Compound & Space group & Theory & Cell volume V (hexagonal axes, 15 atoms) [Å³] & Volume per atom [Å³] \\
\hline
NaSn2As2 & R-3m & PET-MAD-S 1.6 (machine-learned potential) & 384.3 & 25.62 \\